Simulation summary

At the N12 level, trigonal ordered Hg0.25Zn0.75Se0.5Te0.5 [P3m1] (uniaxial strain ∥ [11-20]: +3%, transverse dimensions constant) shows a lowest optical phonon at the zone centre (negative if imaginary) of 24.47 cm⁻¹.
According to PBEsol, trigonal CsScGeBr6 [P312] has a lowest optical phonon at the zone centre (negative if imaginary) of 22.04 cm⁻¹, a mean electronic relative permittivity of 3.680, a long-wavelength refractive index (mean over directions) of 1.918 and a birefringence (extraordinary less ordinary index) of -0.307.
At the PET-OMat-S (machine-learned potential) level, BaV2P2 [I4/mmm] shows a lowest optical phonon at the zone centre (negative if imaginary) of 99.97 cm⁻¹.
At the PBEsol level, monoclinic Sr2MgO2I2 [C2/m] shows a lowest optical phonon at the zone centre (negative if imaginary) of 51.95 cm⁻¹, a mean electronic relative permittivity of 4.269 and a long-wavelength refractive index (mean over directions) of 2.066.